bismuth cadmium vanadium oxide (BiCd2VO6) (space group Cmc21, orthorhombic) by r2SCAN → total spin moment 0.00 μB/formula unit
U3O8 (space group C2/m) by r2SCAN+U → total spin moment 0.00 μB/formula unit